Computed values

According to HSE06 hybrid DFT, MgGdAg (P-62m) (remark: not the ground state) has a magnetic moment of 8.15 μB per formula unit.

At the r2SCAN meta-GGA level, Tl2MnTi2S6 (C2/m) shows a magnetic moment of 5.00 μB per formula unit.

According to DFT (PBEsol), VTaO4 (I-4m2) (remark: other calculations of this phase find no net moment) has a magnetic moment of 1.92 μB per formula unit.

According to r2SCAN meta-GGA, TbMo2SbO9 (C2/c) (remark: 4f moments left out) has a magnetic moment of 0.00 μB per formula unit.